First-principles data

Ni(001)–V2O5(001) interface by r²SCAN+rVV10 with HSE06 band edges → Ec − EF at the interface 0.60 eV
RhSn/diamond(110) interface by r²SCAN with HSE06 band edges (remark: this method failed its lab check) → Ec − EF at the interface 4.28 eV, EF − Ev at the interface 1.02 eV
Ti2AlN/c-BN(110) interface by r²SCAN with HSE06 band edges (remark: this method failed its lab check) → Ec − EF at the interface 3.28 eV, EF − Ev at the interface 2.51 eV
Fm-3m PtIn2(111) on Fm-3m Rb2O(111) by r²SCAN+rVV10 with HSE06 band edges (remark: this method failed a lab check: a barrier's change between two metals on one substrate) → Ec − EF at the interface 0.262 eV, EF − Ev at the interface 2.48 eV
film of TaN(10-11) [P-62m] on t-HfO2(100) by r²SCAN+rVV10 with HSE06 band edges (remark: this method failed a lab check: a barrier's change between two metals on one substrate) → Ec − EF at the interface 1.95 eV, EF − Ev at the interface 4.35 eV
I4/mmm WSi2(110) on Cmc21 SrBi2Ta2O9(100) by r²SCAN+rVV10 with HSE06 band edges (remark: this method failed a lab check: a barrier's change between two metals on one substrate) → Ec − EF at the interface 0.323 eV, EF − Ev at the interface 3.41 eV
P213 CoSi(100) on P4/nmm CaHBr(001) by r²SCAN+rVV10 with HSE06 band edges (remark: this method failed a lab check: a barrier's change between two metals on one substrate) → Ec − EF at the interface 1.76 eV, EF − Ev at the interface 3.39 eV
film of MoP(10-11) on CuAlS2(101) by r²SCAN+rVV10 with HSE06 band edges (remark: this method failed a lab check: a barrier's change between two metals on one substrate) → Ec − EF at the interface 1.81 eV, EF − Ev at the interface 1.32 eV